Simulation summary

Formula  Space group  Method  Remark  Result
Al3S4  Cmmm  r2SCAN  -  volume of the conventional unit cell 245.4 Å³; number of atoms in the cell 14
orthorhombic barium titanium oxide  -  rigid-ion Morse (force field)  doubtful  volume of the conventional unit cell 128.3 Å³; number of atoms in the cell 10
lithium nickelate  P4/mmm  PBEsol  -  volume of the conventional unit cell 30.79 Å³; number of formula units Z 1
aluminium oxide  Pbcn  r2SCAN  -  volume of the conventional unit cell 166.4 Å³; number of formula units Z 4; volume per atom 8.320 Å³
Mn2Zr  I4/mmm  SCAN  -  volume of the conventional unit cell 84.19 Å³; number of formula units Z 2
CuPt-ordered AlGaAs2  -  PET-OMat-S (machine-learned potential)  -  volume of the conventional unit cell (hexagonal axes) 284.1 Å³; number of formula units Z 3; volume per atom 23.67 Å³
Zr3SnSi  Cmmm  N12  -  volume of the conventional unit cell 402.3 Å³; number of atoms in the cell 20; volume per atom 20.12 Å³
wurtzite cuprous chloride  P63mc  SevenNet-l3i5 (machine-learned potential)  -  volume of the conventional unit cell (Z = 2) 78.75 Å³
MgS  P42/mnm  PET-MAD-S 1.6+D3(BJ) (machine-learned potential)  -  volume of the conventional unit cell 186.5 Å³; number of atoms in the cell 8; volume per atom 23.31 Å³
LiPdSr2  P4/mmm  PET-MAD-S 1.6 (machine-learned potential)  -  volume of the conventional unit cell 121.3 Å³; number of formula units Z 1
Ir2RaO6  P-31m  r2SCAN  -  volume of the conventional unit cell 140.8 Å³; number of atoms in the cell 9
Ga5BeMg3  P321  r2SCAN  -  volume of the conventional unit cell (18 atoms) 310.3 Å³